Computed values

r²SCAN gives YV5Co3 (space group Pmm2) a total magnetic moment per formula unit of 1.0 μB.
r²SCAN predicts that Fe5Co6Si (space group Immm) has a total magnetic moment per formula unit of 25.25 μB.
r²SCAN predicts that cubic double perovskite Ba2AgIO6 has a total magnetic moment per formula unit of 0.00 μB.
r²SCAN predicts that Zr3Cr2Mn7 (space group R-3m) has a total magnetic moment per formula unit of 6.67 μB.
r²SCAN+rVV10 gives BiSnO2Br (space group Cmcm) a total magnetic moment per formula unit of 0.00 μB.
r²SCAN+U gives LiNi2O(PO4) (space group I41md) a total magnetic moment per formula unit of 0.00 μB.
PBE+U predicts that Cs2Fe2As2O7 (space group Imm2) has a total magnetic moment per formula unit of 0.00 μB.
r²SCAN+U+rVV10 gives Tl2MoSCl5 (space group I4mm) a total magnetic moment per formula unit of 0.00 μB.